Task: estimate the HSE result for the neutral scandium vacancy in BiScO3 (space group No. 148) (30-atom cell).
Answer: calculated width of the largest electronic gap close to EF 1.341 eV, calculated HOMO-LUMO energy gap ΔEHL 1.002 eV, net spin magnetic moment per cell 0.999 μB and largest local magnetic moment (spin contribution) 0.180 μB

Q: What does r2SCAN+rVV10 give for monoclinic ZrS3 (001) on monoclinic Mg3P2O8 (011)?
A: The interfacial work of separation is 0.22 J m-2, the minimum distance across the interface d_min is 2.78 angstrom and the dipole-induced potential shift at the interface is -0.54 eV.

Task: estimate the HSE result for the CdPb2SeTe2 (010) surface (space group No. 44) (12.4 Å film).
Answer: surface ionisation energy 4.62 eV

Task: estimate the r2SCAN+rVV10 result for Ca2Ge2Sb (space group No. 127).
Answer: plasma frequency ωp 3.88 eV, rms Fermi velocity ⟨v_F²⟩^(1/2) 8.19 ×10⁵ m/s, electrical resistivity times electron MFP 28.2 ×10⁻¹⁶ Ω m², smallest principal plasma frequency 3.72 eV, maximum plasma energy ħω_p 4.18 eV and product of bulk resistivity and mean free path (ρ0λ) along the optimal axis 20.6 ×10⁻¹⁶ Ω m²

Task: estimate the DD-RSH-CAM result for calcium-site lithium in weberite Ca2Sb2O7 (site 4a at 0 0 0) (remark: further charges may be stable).
Answer: charge-state transition level (0/−1) referenced to the VBM 2.23 eV and charge-state transition level (0/−1) under the CBM 3.20 eV

Q: What does r2SCAN+U give for Na2Co(HPO3)2 (space group P212121)?
A: The electron effective mass along b is 31 mₑ.

Task: estimate the rVV10 result for a 2D slab of SnZrS2Se2 (space group No. 12) (1 layer).
Answer: cleavage energy Ecl 0.36 J m-2

Q: What does r²SCAN give for wadsleyite (Mg2SiO4) (space group Imma)?
A: The mean specific surface energy of the Wulff polyhedron is 1.70 J m-2, the flatness of the Wulff construction is 1.04, the elongation of the equilibrium crystal habit is 1.04, the Wulff crystal sphericity is 0.93 and the nanoparticle formation energy (size 5 nm) is -2.909 eV/atom.